Simulation summary

At the r2SCAN meta-GGA level, B2 TiRh [Pm-3m] shows a unit cell volume of 29.52 Å³, a number of atoms in the cell of 2 and a volume per atom of 14.76 Å³.
At the SevenNet-l3i5 (machine-learned potential) level, RuIrCo4 [C2/m] shows a conventional cell volume of 153.9 Å³, a number of formula units Z of 2 and a volume per atom of 12.83 Å³.
At the HSE06+D3 level, Cd7Zn2(OH)Se2S6Cl [P21/m] shows a volume of the unit cell (40 atoms) of 898.0 Å³.
At the r2SCAN meta-GGA level, Ba2PdCu3 [P6/mmm] shows a unit cell volume (12 atoms) of 297.1 Å³.
According to r2SCAN meta-GGA, MgCd₂ZnSe₄ [P3m1] has a unit cell volume of 213.3 Å³ and a number of formula units Z of 1.
At the AM05 level, H₄MnO₂Cl₂ [C2/m] shows a cell volume of 237.7 Å³, a number of formula units Z of 2 and a volume per atom of 13.21 Å³.
According to DFT (PBEsol), Ir5Ni3 [I-4m2] has a unit cell volume (Z = 2) of 205.3 Å³.
According to LAK, Sb [Pm-3m] has a volume of the conventional unit cell of 31.49 Å³ and a number of atoms in the cell of 1.
At the DFT (PBEsol) level, MgGaScSe2STe [P1] shows a conventional cell volume (7 atoms) of 191.3 Å³.
According to r2SCAN+rVV10, Ba₂Ca [P-3m1] has a unit cell volume of 167.6 Å³ and a number of formula units Z of 1.
At the r2SCAN meta-GGA level, MgCu₆Zn₅ [C2/m] shows a unit-cell volume of 307.2 Å³ and a number of atoms in the cell of 24.
According to DFT (PBEsol), AgAl₄ [C2/m] has a cell volume (10 atoms) of 163.1 Å³ and a volume per atom of 16.31 Å³.